Ti₂MoN₃ [Immm], at 12 GPa by LAK → density of states N(E) averaged over approximately E_F ± 0.2 eV 0.390 states/eV per atom
AgRh₂F₁₁ [I4/mcm] by r2SCAN → main component V_zz of the EFG tensor at Ag 3.95 ×10²¹ V/m², quadrupole asymmetry parameter for silver 0.00, main component V_zz of the EFG tensor at Rh -4.08 ×10²¹ V/m², quadrupole asymmetry parameter for rhodium 0.28